Compound & Symmetry & Theory & Unit-cell volume [Å³] & Number of atoms in the cell \\
\hline
Sc$_7$YN$_8$ & Cmmm & DFT (PBEsol) & 370.7 & 32 \\